1. Hf3GeO8 (P-43m), O vacancy, site 4e at 0.7 0.7 0.7: DFT-HSE06 (remark: further charges may be stable) transition level above valence band (+2/0) 2.88 eV, transition level below conduction band (+2/0) 3.22 eV, transition level above valence band (0/-2) 5.59 eV, transition level below conduction band (0/-2) 0.52 eV
2. Al1 Cu1 Hg2 Se4 (I-4), silicon substitutional on aluminum (SiAl): DFT-HSE06 transition level above valence band (+1/0) 0.87 eV, transition level below conduction band (+1/0) 0.00 eV
3. Ba3SiO5 (I4/mcm), Si vacancy: DFT-HSE06 transition level above valence band (+2/+1) 0.55 eV, transition level below conduction band (+2/+1) 4.47 eV, transition level above valence band (+1/0) 1.16 eV, transition level below conduction band (+1/0) 3.85 eV, transition level above valence band (0/-2) 1.58 eV, transition level below conduction band (0/-2) 3.43 eV
4. lithiowodginite (LiTa3O8), tungsten substitutional on tantalum (WTa), site 8f at 0.24 0.09 0.75: DFT-HSE06 transition level above valence band (+1/0) 3.94 eV, transition level below conduction band (+1/0) 1.00 eV, transition level above valence band (0/-1) 4.30 eV, transition level below conduction band (0/-1) 0.64 eV, transition level above valence band (-1/-2) 4.52 eV, transition level below conduction band (-1/-2) 0.42 eV
5. In3 Sc2 Se6 Y1 (C2/m), yttrium vacancy (VY): DFT-HSE06 transition level above valence band (0/-1) 0.00 eV, transition level below conduction band (0/-1) 0.73 eV, transition level above valence band (-1/-2) 0.00 eV, transition level below conduction band (-1/-2) 0.73 eV, transition level above valence band (-2/-3) 0.02 eV, transition level below conduction band (-2/-3) 0.71 eV
6. K3Zn2F7 (I4/mmm), Li on Zn's site: DD-RSH-CAM (remark: further charges may be stable) transition level above valence band (0/-1) 2.31 eV, transition level below conduction band (0/-1) 8.94 eV
7. MgZn3O4 (Pmn21), Li on Zn's site, site 4b at 0.25 0.33 0.5: r2SCAN with HSE06 band edges (remark: further charges may be stable) transition level above valence band (0/-1) 0.81 eV, transition level below conduction band (0/-1) 2.40 eV
8. copper(I) oxide (Cu2O) (Pn-3m), sodium substitutional on copper neighboring a hydrogen interstitial (Na_Cu–H_i): DFT-r2SCAN (remark: Na_Cu–H_i(-1) is lower with its parts further apart) transition level above valence band (0/-1) 0.85 eV
9. hafnon (hafnium silicate), nitrogen substitutional on oxygen neighboring an oxygen vacancy (NO–VO): DFT-r2SCAN (remark: the host may rearrange around N_O–v_O(+7); N_O–v_O(+7) may not be converged; the host may rearrange around N_O–v_O(+6); N_O–v_O(+6) may not be converged) transition level above valence band (+7/+6) -0.55 eV
10. HP2-SiS2 (P21/c), Ti on Si's site, site 4e at 0.37 0.13 0.0: DFT-HSE06 (remark: further charges may be stable) transition level above valence band (0/-1) 2.68 eV, transition level below conduction band (0/-1) 1.18 eV
11. MgCdO2 (R3m), Mg vacancy: DFT-HSE06 transition level above valence band (-1/-2) 1.35 eV, transition level below conduction band (-1/-2) 0.82 eV
12. rocksalt magnesium oxide, nickel interstitial (Ni_i): DD-RSH-CAM transition level above valence band (+2/+1) 4.18 eV, transition level below conduction band (+2/+1) 4.39 eV, transition level above valence band (+1/0) 6.75 eV, transition level below conduction band (+1/0) 1.82 eV
13. Ag1 Ba1 Te3 Y1 (Cmcm), zirconium substitutional on yttrium (ZrY): DFT-HSE06 (remark: further charges may be stable) transition level above valence band (+1/0) 0.84 eV, transition level below conduction band (+1/0) 0.52 eV
14. As2 Ca2 Mg1 (Cmc2_1), lithium substitutional on magnesium (LiMg): DD-RSH-CAM transition level above valence band (0/-1) 0.04 eV, transition level below conduction band (0/-1) 2.05 eV
15. As1 Ru1 Ta1 (F-43m), hydrogen interstitial (H_i): DFT-HSE06 transition level above valence band (+1/-1) 1.22 eV, transition level below conduction band (+1/-1) 0.11 eV
16. Ge1 Pd1 S3 (C2/m), interstitial palladium (Pd_i): r2SCAN+rVV10 with HSE06 band edges (remark: further charges may be stable) transition level above valence band (+2/+1) 0.32 eV, transition level below conduction band (+2/+1) 1.91 eV, transition level above valence band (+1/0) 1.00 eV, transition level below conduction band (+1/0) 1.23 eV
17. baddeleyite-type hafnia, calcium substitutional on hafnium neighboring an yttrium substitutional on hafnium (CaHf–YHf): DFT-r2SCAN (remark: the host may rearrange around Ca_Hf–Y_Hf(-1)) transition level above valence band (-1/-3) 0.83 eV
18. N3 W1 Y1 (C2/c), oxygen substitutional on nitrogen (ON), site 8f at 0.13 0.24 0.15: DFT-HSE06 (remark: further charges may be stable) transition level above valence band (+1/0) 2.82 eV, transition level below conduction band (+1/0) 0.56 eV
19. Sr3Ga3SbSi2O14 (P321), Sb vacancy: r2SCAN with HSE06 band edges transition level above valence band (+1/0) 1.69 eV, transition level below conduction band (+1/0) 3.83 eV, transition level above valence band (0/-1) 2.00 eV, transition level below conduction band (0/-1) 3.51 eV, transition level above valence band (-1/-2) 2.74 eV, transition level below conduction band (-1/-2) 2.77 eV
20. Ag1 Nb1 Rb2 S4 (Fddd), interstitial sulfur (S_i): DFT-HSE06 transition level above valence band (+2/+1) 0.06 eV, transition level below conduction band (+2/+1) 3.07 eV, transition level above valence band (+1/0) 0.23 eV, transition level below conduction band (+1/0) 2.90 eV
21. O2 Rb1 Y1 (R-3m), zirconium substitutional on yttrium (ZrY): DD-RSH-CAM (remark: further charges may be stable) transition level above valence band (+1/0) 6.26 eV, transition level below conduction band (+1/0) 0.55 eV
22. ScAl3N4 (Cm), C on N's site, site 2a at 0.3 0 0.29: DFT-HSE06 transition level above valence band (+3/+1) 0.88 eV, transition level below conduction band (+3/+1) 4.15 eV, transition level above valence band (+1/0) 0.98 eV, transition level below conduction band (+1/0) 4.05 eV, transition level above valence band (0/-1) 1.61 eV, transition level below conduction band (0/-1) 3.41 eV
23. amorphous Al2MgO4, fluorine substitutional on oxygen (FO), mean over sites: DFT-HSE06 (remark: this method failed its lab check; a learned potential made the glass; often metastable) transition level above valence band (+1/0) 5.16 eV, transition level below conduction band (+1/0) 0.02 eV
24. Dy2 S4 Zn1 (Pnma), nickel substitutional on zinc (NiZn): DFT-HSE06 (remark: 4f levels left out) transition level above valence band (+1/0) 0.13 eV, transition level below conduction band (+1/0) 3.19 eV, transition level above valence band (0/-1) 2.12 eV, transition level below conduction band (0/-1) 1.20 eV